1. Bi₂Se₂S [Immm]: r²SCAN+rVV10 effective mass of electrons 0.11 m_e
2. cristobalite-type BPO₄: DFT-r2SCAN electron eff. mass (ab plane) 0.57 m_e, electron mass parallel to the c-axis 0.57 m_e